At the HSE06 level, Ru2MgO8 (space group P1) shows a calculated band gap of 0.58 eV. According to mBEEF, a neutral W monovacancy (site 1 of 2) in Co3Ru3W2 (space group P-6m2) (cell size N_atoms = 24) has a density of states within about 0.4 eV of the Fermi level of 0.856 states/eV per atom, a spin polarisation near the Fermi level of -20.45 %, a net spin moment of the cell of 13.54 μB and a largest spin moment on one atom of 1.658 μB.